Calculated properties

compound  symmetry  functional  result
CsCmTe4  P4/nbm  r²SCAN+rVV10  Cm-site μ_spin magnitude (incl. SO coupling) 6.74 Bohr magnetons
HgPuS2O8  C2/m  r²SCAN+rVV10  absolute value of the spin moment μS at the Hg site (SOC included) 0.13 Bohr magnetons; absolute value of the spin moment μS at the Pu site (SOC included) 3.60 Bohr magnetons; net spin moment with SOC 3.84 μB per formula unit